RbBiTi2O6 [P4mm]
functional: PBEsol
theoretical direct band gap: 2.38 eV